With hybrid DFT (HSE06), we obtain for the point defect Co_Y in a-Y40O60 (avg. over sites) (remark: this method missed its lab check; a learned potential made the glass) an E_t − E_V, vertical transition -2 → -1 of 2.63 eV and a -2 → -1 charge transition level below the conduction band bottom, atoms fixed in the relaxed structure of charge state -2 of 2.53 eV.
Calculations on the point defect Ge_Si in a-Hf18.18Si18.18N18.18O45.45 (avg. over sites) with hybrid DFT (HSE06) (remark: this method missed its lab check in oxides; a learned potential made the glass; only 3 of 6 sites gave a value) yield an E_t − E_V, vertical transition +1 → 0 of 1.80 eV and a +1 → 0 charge transition level below the conduction band bottom, atoms fixed in the relaxed structure of charge state +1 of 2.49 eV.
With hybrid DFT (HSE06), we obtain for the point defect Fe_Zr in a-Zr33.33O66.67 (avg. over sites) (remark: this method missed its lab check; a learned potential made the glass; only 2 of 6 sites gave a value) an E_t − E_V, vertical transition 0 → +1 of -0.15 eV and a 0 → +1 charge transition level below the conduction band bottom, atoms fixed in the relaxed structure of charge state 0 of 5.21 eV.
Calculations on the point defect N_O in a-Te33.33O66.67 (avg. over sites) with hybrid DFT (HSE06) (remark: this method missed its lab check; a learned potential made the glass; only 3 of 6 sites gave a value) yield an E_t − E_V, vertical transition +1 → 0 of 3.59 eV, a +1 → 0 charge transition level below the conduction band bottom, atoms fixed in the relaxed structure of charge state +1 of 0.31 eV, an E_t − E_V, vertical transition 0 → +1 of 0.05 eV and a 0 → +1 charge transition level below the conduction band bottom, atoms fixed in the relaxed structure of charge state 0 of 3.86 eV.
Calculations on the point defect Ge_Al in a-Al28.57Mg14.29O57.14 (avg. over sites) with hybrid DFT (HSE06) (remark: this method missed its lab check; a learned potential made the glass; often inside a band) yield an E_t − E_V, vertical transition 0 → -1 of 5.07 eV and a 0 → -1 charge transition level below the conduction band bottom, atoms fixed in the relaxed structure of charge state 0 of 0.11 eV.
With hybrid DFT (HSE06), we obtain for the point defect Zr_Hf in a-Hf16.67Si16.67O66.67 (avg. over sites) (remark: this method missed its lab check; a learned potential made the glass; only 1 of 6 sites gave a value) an E_t − E_V, vertical transition 0 → +1 of -0.45 eV, a 0 → +1 charge transition level below the conduction band bottom, atoms fixed in the relaxed structure of charge state 0 of 6.31 eV, an E_t − E_V, vertical transition 0 → -1 of 6.27 eV and a 0 → -1 charge transition level below the conduction band bottom, atoms fixed in the relaxed structure of charge state 0 of -0.34 eV.
With hybrid DFT (HSE06), we obtain for the point defect Co_i in a-Al50N50 (avg. over sites) (remark: this method missed its lab check in oxides; a learned potential made the glass) an E_t − E_V, vertical transition +3 → +2 of 0.63 eV, a +3 → +2 charge transition level below the conduction band bottom, atoms fixed in the relaxed structure of charge state +3 of 2.86 eV, an E_t − E_V, vertical transition +2 → +1 of 2.09 eV, a +2 → +1 charge transition level below the conduction band bottom, atoms fixed in the relaxed structure of charge state +2 of 1.43 eV, an E_t − E_V, vertical transition +1 → +2 of 0.32 eV and a +1 → +2 charge transition level below the conduction band bottom, atoms fixed in the relaxed structure of charge state +1 of 3.20 eV.
With hybrid DFT (HSE06), we obtain for the point defect Ta_Ti in a-Sr20Ti20O60 (avg. over sites) (remark: this method missed its lab check; a learned potential made the glass; only 2 of 6 sites gave a value) an E_t − E_V, vertical transition -1 → 0 of 3.24 eV and a -1 → 0 charge transition level below the conduction band bottom, atoms fixed in the relaxed structure of charge state -1 of 1.75 eV.
With hybrid DFT (HSE06), we obtain for interstitial Pt in amorphous Si3N4 (mean over sites) (remark: this method missed its lab check in oxides; a learned potential made the glass; only 1 of 6 sites gave a value) an E_t − E_V, vertical transition +2 → +3 of -0.93 eV, a +2 → +3 charge transition level below the conduction band bottom, atoms fixed in the relaxed structure of charge state +2 of 5.03 eV, an E_t − E_V, vertical transition 0 → -1 of 4.24 eV and a 0 → -1 charge transition level below the conduction band bottom, atoms fixed in the relaxed structure of charge state 0 of 0.24 eV.
Calculations on the point defect V_O in a-Si36.36N18.18O45.45 (avg. over sites) with hybrid DFT (HSE06) (remark: this method missed its lab check in oxides; a learned potential made the glass; HSE06 spreads holes too much in silica; only 3 of 6 sites gave a value; often inside a band) yield an E_t − E_V, vertical transition -1 → -2 of 6.21 eV and a -1 → -2 charge transition level below the conduction band bottom, atoms fixed in the relaxed structure of charge state -1 of -0.85 eV.
Calculations on the point defect C_i in a-Zr18.18Al18.18O63.64 (avg. over sites) with hybrid DFT (HSE06) (remark: this method missed its lab check; a learned potential made the glass) yield an E_t − E_V, vertical transition -4 → -3 of 2.53 eV and a -4 → -3 charge transition level below the conduction band bottom, atoms fixed in the relaxed structure of charge state -4 of 2.74 eV.
Calculations on the point defect Br_i in a-Ta28.57O71.43 (avg. over sites) with hybrid DFT (HSE06) (remark: this method missed its lab check; a learned potential made the glass) yield an E_t − E_V, vertical transition 0 → +1 of 0.62 eV, a 0 → +1 charge transition level below the conduction band bottom, atoms fixed in the relaxed structure of charge state 0 of 4.29 eV, an E_t − E_V, vertical transition 0 → -1 of 3.77 eV, a 0 → -1 charge transition level below the conduction band bottom, atoms fixed in the relaxed structure of charge state 0 of 1.12 eV, an E_t − E_V, vertical transition -1 → 0 of 0.56 eV and a -1 → 0 charge transition level below the conduction band bottom, atoms fixed in the relaxed structure of charge state -1 of 4.32 eV.
With hybrid DFT (HSE06), we obtain for holes trapped by the film itself in a-Al40O60 (avg. over sites) (remark: this method missed its lab check; a learned potential made the glass) an E_t − E_V, vertical transition +2 → +1 of 5.09 eV, a +2 → +1 charge transition level below the conduction band bottom, atoms fixed in the relaxed structure of charge state +2 of 0.39 eV, an E_t − E_V, vertical transition +1 → 0 of 2.55 eV and a +1 → 0 charge transition level below the conduction band bottom, atoms fixed in the relaxed structure of charge state +1 of 2.92 eV.
Calculations on the point defect Sb_In in a-In40O60 (avg. over sites) with hybrid DFT (HSE06) (remark: this method missed its lab check; a learned potential made the glass) yield an E_t − E_V, vertical transition 0 → +1 of 0.99 eV and a 0 → +1 charge transition level below the conduction band bottom, atoms fixed in the relaxed structure of charge state 0 of 1.14 eV.
With hybrid DFT (HSE06), we obtain for the point defect Ag_Si in a-Si33.33O66.67 (avg. over sites) (remark: this method missed its lab check; a learned potential made the glass; HSE06 spreads holes too much in silica) an E_t − E_V, vertical transition -1 → 0 of 1.13 eV, a -1 → 0 charge transition level below the conduction band bottom, atoms fixed in the relaxed structure of charge state -1 of 6.36 eV, an E_t − E_V, vertical transition -1 → -2 of 6.17 eV and a -1 → -2 charge transition level below the conduction band bottom, atoms fixed in the relaxed structure of charge state -1 of 1.32 eV.